First-principles data

* RuCuAl2 (P4/mmm, #123): GGA-PBEsol unit cell volume 52.28 Å³, number of formula units Z 1